Calculated properties

amorphous Ni52B40P8
functional: r²SCAN
remark: a learned potential made the glass
DC electrical resistivity at room temperature in the Kubo–Greenwood formalism: 191 μΩ cm